First-principles data

optB88-vdW run on Ge2BiSbTe5 [R3m] finished: unit cell volume (hexagonal axes) = 902.7 Å³, number of atoms in the cell = 27, volume per atom = 33.43 Å³
r²SCAN+U run on VCrLiO3 [C2/m] finished: cell volume = 220.3 Å³, number of formula units Z = 4